At the r²SCANh level, tetragonal TiZn₈Ag₁₆Si₇Se₃₂ (I4̄) shows a unit cell volume of 3103 Å³ and a number of formula units Z of 2. According to DFT (PBEsol), TeSe2 (P41212) has a cell volume V (12 atoms) of 351.3 Å³.